Within GGA-PBEsol, cubic BaZn in Pm-3m, no. 221 (remark: doubtful) is found to have a λ of 0.540.